ordered Hg0.4Mg0.6S0.8Se0.2 [No. 160], strained +4.5% in shear between [11-20] and [0001]
functional: HSE06
calculated smallest direct gap: 1.502 eV

YTiFe10 [No. 47]
functional: r2SCAN
formation energy: 0.06 eV/atom

CsTlO2 [No. 166], at a temperature of 300 K
functional: r2SCAN
cubic forces at classical thermal displacements percent of harmonic: 24
four phonon percent of heat carrying phonons scattering: 9
tunnelling percent of conductivity: 7

Ca4Cu3Sb8 [No. 115]
functional: r²SCAN+rVV10
daylight through a 10 nm film: 57 %
width of hyperbolic range: 0.00 eV
mean interband ε2 from 800 to 2500 nm: 27